DFT results

Within r²SCAN, orthorhombic ordered Hf₀.₂₅Zr₀.₇₅N in Pmmm is found to have an electronic density of states near the Fermi level (within about 0.2 eV) of 0.306 states/eV per atom.

Within GGA-PBEsol, MnAlSi in Pnma (remark: doubtful) is found to have an effective mass of electrons of 1.25 m_0.

a hexagonal Ti₂PdN(112̄0) slab in P6₃/mmc (4.4 Å thin film) was studied in GGA-PBEsol, where its electronic density of states near the Fermi level (within about 0.2 eV) equals 0.788 states/eV per atom.

Within r²SCAN, AuSe2 in P21/m is found to have a reflectivity for light of wavelength 450 nm of 48 %, a reflectivity for light of wavelength 550 nm of 50 %, a reflectivity for light of wavelength 633 nm of 48 % and a reflectivity for light of wavelength 650 nm of 47 %.